Computed values

Calculations on Sc2In intermetallic in P63/mmc with r²SCAN yield a root-mean-square displacement of Sc along one axis at 0 K of 0.051 Å and a root-mean-square displacement of In along one axis at 0 K of 0.040 Å. With r²SCAN, we obtain for PdSnF6 in P-31c a root-mean-square displacement of Pd along one axis at 0 K of 0.038 Å, a root-mean-square displacement of Sn along one axis at 0 K of 0.035 Å and a root-mean-square displacement of F along one axis at 0 K of 0.066 Å. With r²SCAN+U, we obtain for MgVO3 in Cmcm a root-mean-square displacement of Mg along one axis at 0 K of 0.050 Å, a root-mean-square displacement of V along one axis at 0 K of 0.038 Å and a root-mean-square displacement of O along one axis at 0 K of 0.061 Å. With r²SCAN, we obtain for HgPdP2O7 in C2/c a root-mean-square displacement of Hg along one axis at 0 K of 0.038 Å, a root-mean-square displacement of Pd along one axis at 0 K of 0.038 Å, a root-mean-square displacement of P along one axis at 0 K of 0.043 Å and a root-mean-square displacement of O along one axis at 0 K of 0.064 Å. With r²SCAN, we obtain for YBO3 in R-3c a root-mean-square displacement of Y along one axis at 0 K of 0.037 Å, a root-mean-square displacement of B along one axis at 0 K of 0.053 Å and a root-mean-square displacement of O along one axis at 0 K of 0.059 Å. Calculations on the magnesium platinum silicide MgPtSi in Pnma with r²SCAN yield a root-mean-square displacement of Mg along one axis at 0 K of 0.060 Å, a root-mean-square displacement of Pt along one axis at 0 K of 0.034 Å and a root-mean-square displacement of Si along one axis at 0 K of 0.049 Å. With r²SCAN, we obtain for PtS in P42/mmc a root-mean-square displacement of Pt along one axis at 0 K of 0.030 Å and a root-mean-square displacement of S along one axis at 0 K of 0.041 Å. With r²SCAN, we obtain for the barium iridium tantalum oxide Ba4Ir3TaO12 in R-3m a root-mean-square displacement of Ba along one axis at 0 K of 0.037 Å, a root-mean-square displacement of Ir along one axis at 0 K of 0.025 Å, a root-mean-square displacement of Ta along one axis at 0 K of 0.026 Å and a root-mean-square displacement of O along one axis at 0 K of 0.057 Å. Calculations on SmPO4 in P6422 with r²SCAN yield a root-mean-square displacement of Sm along one axis at 0 K of 0.032 Å, a root-mean-square displacement of P along one axis at 0 K of 0.040 Å and a root-mean-square displacement of O along one axis at 0 K of 0.059 Å. With r²SCAN+rVV10, we obtain for the barium lanthanum copper telluride BaLaCuTe3 in Pnma a root-mean-square displacement of Ba along one axis at 0 K of 0.043 Å, a root-mean-square displacement of La along one axis at 0 K of 0.038 Å, a root-mean-square displacement of Cu along one axis at 0 K of 0.057 Å and a root-mean-square displacement of Te along one axis at 0 K of 0.040 Å. With r²SCAN, we obtain for TmZn2 intermetallic in Imma a root-mean-square displacement of Tm along one axis at 0 K of 0.035 Å and a root-mean-square displacement of Zn along one axis at 0 K of 0.045 Å. Calculations on the niobium chloride NbCl4 in C2/m with r²SCAN+rVV10 yield a root-mean-square displacement of Nb along one axis at 0 K of 0.041 Å and a root-mean-square displacement of Cl along one axis at 0 K of 0.060 Å. Calculations on Bi2NiGaO6 in R3 with r²SCAN+U yield a root-mean-square displacement of Bi along one axis at 0 K of 0.030 Å, a root-mean-square displacement of Ni along one axis at 0 K of 0.039 Å, a root-mean-square displacement of Ga along one axis at 0 K of 0.037 Å and a root-mean-square displacement of O along one axis at 0 K of 0.057 Å. With r²SCAN+rVV10, we obtain for CsHg5Cl11 in C2/m a root-mean-square displacement of Cs along one axis at 0 K of 0.053 Å, a root-mean-square displacement of Hg along one axis at 0 K of 0.047 Å and a root-mean-square displacement of Cl along one axis at 0 K of 0.066 Å. With r²SCAN, we obtain for G-phase Ti6Co16Si7 a root-mean-square displacement of Ti along one axis at 0 K of 0.044 Å, a root-mean-square displacement of Co along one axis at 0 K of 0.037 Å and a root-mean-square displacement of Si along one axis at 0 K of 0.044 Å. With r²SCAN, we obtain for the calcium platinum aluminum oxide Ca2PtAlO6 in P21/c a root-mean-square displacement of Ca along one axis at 0 K of 0.047 Å, a root-mean-square displacement of Pt along one axis at 0 K of 0.024 Å, a root-mean-square displacement of Al along one axis at 0 K of 0.044 Å and a root-mean-square displacement of O along one axis at 0 K of 0.054 Å.